Calculated properties

orthorhombic B<sub>3</sub>NP<sub>2</sub> [Imm2, no. 44] | DFT (PBEsol) | hole mass (harmonic mean over directions): 0.282 m_e | shear modulus (Hill average): 190.1 GPa | Young's modulus (Hill average): 436.8 GPa | Poisson's ratio (Hill average): 0.149 | Vickers hardness (empirical estimate): 28.70 GPa
K2Te [Fm-3m] | DFT (r2SCAN) (remark: doubtful) | hole mass (harmonic mean over directions): 2.666 m_e
chalcopyrite In<sub>0.5</sub>Ga<sub>0.5</sub>P | DD-RSH-CAM with spin-orbit coupling | calculated band gap: 2.00 eV; vs measured: In0.5Ga0.5P (phase not stated): band gap 1.83 eV (p-type)
tetragonal CsHgO [I4/mmm, no. 139] | r²SCAN+rVV10 | volume: 30.6 Å³/atom
cubic ReO3 [Pm-3m], +2.4% biaxial strain in the (001) plane, other dimensions held | DFT (PBEsol) | mean distance to the nearest neighbour: 1.896 Å | shortest distance from Re to its first shell of neighbours: 1.873 Å | longest distance from Re to its first shell of neighbours: 1.918 Å
TmAgF4 [Pmn21] | DFT (r2SCAN) | density: 7.56 g/cm³ | energy above competing phases: 2 meV/atom
TlCu2Se2 [I4/mmm] | r²SCAN+rVV10 | calculated band gap: 0.00 eV
orthorhombic Li<sub>3</sub>FeN<sub>2</sub> [Ibam, no. 72] | DFT (PBEsol) | density: 3.30 g/cm³
orthorhombic TiPtSi (001) surface [Pnma, no. 62], d<sub>slab</sub> = 11.1 Å | DFT (PBE) | surface energy: 2.25 J/m2
Pb6Al2Ge6O21 [P321] | r²SCAN+rVV10 | density: 6.96 g/cm³ | energy above competing phases: 26 meV/atom | cohesive energy: 5.05 eV/atom
AuCu3-type UIr<sub>3</sub> | DFT (PBEsol) | calculated band gap: 0.00 eV; vs measured: band gap 0 eV (AuCu3 type, a metal, no gap)
Cd(SCN)2 [P21/c] | DFT (r2SCAN) | density: 2.72 g/cm³ | energy above competing phases: 307 meV/atom | cohesive energy: 4.47 eV/atom
BC2N [R3m] | DFT (r2SCAN) | net moment: 0.00 μB/atom
tetragonal Pd<sub>9</sub>HgTlPb [I4mm, no. 107] | DFT (r2SCAN) | density: 13.17 g/cm³ | energy above competing phases: 16 meV/atom | cohesive energy: 3.75 eV/atom | states at Fermi level: 0.56 per eV per atom
NaZnScSe3 [Pnma] | r²SCAN+rVV10 | volume: 22.7 Å³/atom
rhombohedral Nb<sub>3</sub>P<sub>2</sub>Te<sub>2</sub> [R-3m, no. 166] | r²SCAN+rVV10, from the Fermi surface | mean plasma frequency: 3.08 eV
AlRuO4 [P-421m] | DFT (r2SCAN) | density: 5.44 g/cm³ | energy above competing phases: -9 meV/atom | cohesive energy: 5.53 eV/atom
CuFeO(AsO4) [C2/c] | DFT (r2SCAN) | largest atomic moment: 3.89 μB | magnetisation: 0.00 T | lead of parallel spins over the best other order: -73 meV per magnetic atom
Ag, -3% biaxial strain parallel to (001), zero out-of-plane strain | DFT (PBEsol) | phonon-limited resistivity at 300 K: 1.3 μΩ cm; vs measured: unstrained Ag (fcc, Fm-3m): resistivity 1.61 μΩ cm (298 K)
Dion–Jacobson layered perovskite RbCa<sub>2</sub>Ta<sub>3</sub>O<sub>10</sub> | DFT (r2SCAN) (remark: or more) | electron mass in the heaviest direction: 50 mₑ | hole mass in the heaviest direction: 50 mₑ
tetragonal Na<sub>2</sub>HgSnS<sub>4</sub> [I-4, no. 82] | r²SCAN+rVV10 | volume: 26.2 Å³/atom
beta-Zr<sub>2</sub>N<sub>2</sub>S | DFT (r2SCAN) | density: 5.52 g/cm³ | energy above competing phases: -181 meV/atom | cohesive energy: 6.77 eV/atom
monoclinic Bi<sub>2</sub>InSb<sub>3</sub>Te<sub>9</sub> [Cm, no. 8], freestanding sheet, 2-layer stack | PBE+D3(BJ) | cleavage energy: 0.46 J/m2
hexagonal LiMnP<sub>2</sub> [P6<sub>3</sub>/mmc, no. 194] | DFT (r2SCAN) | calculated least direct gap: 0.77 eV
LiLuO2 [I41/amd] | DFT (PBEsol) | lowest optical phonon at the zone centre (negative if imaginary): 126.1 cm⁻¹ | mean electronic relative permittivity: 3.774 | long-wavelength refractive index (mean over directions): 1.943 | birefringence (extraordinary less ordinary index): 0.021
orthorhombic Ta<sub>4</sub>V<sub>5</sub>Al<sub>3</sub> [Amm2, no. 38] | DFT (r2SCAN) | calculated band gap: 0.00 eV
rock-salt ScP [Fm-3m] | DFT (PBEsol) | phonon-limited resistivity at 300 K: 12.1 μΩ cm
hexagonal YMgGa (0001) surface [P-62m, no. 189] | DFT (PBE) | surface energy: 1.27 J/m2
Ra2Ba3Ge3 [Fmmm] | DFT (r2SCAN) | density: 5.66 g/cm³ | cohesive energy: 3.15 eV/atom | states at Fermi level: 0.268 per eV per atom
Li2CoOSe [Pmma, #51] | DFT (r2SCAN) | calculated least direct gap: 1.03 eV
InBNAs [R3m] | DFT (PBEsol) | density: 6.013 g/cm³ | mean distance to the nearest neighbour: 1.834 Å | lattice constant a: 3.455 Å | lattice constant c: 17.20 Å | mean distance from the As site to its 3 nearest neighbours: 2.136 Å
Th2Te2BrCl3 [Cm] | hybrid DFT (HSE06) | calculated least direct gap: 2.04 eV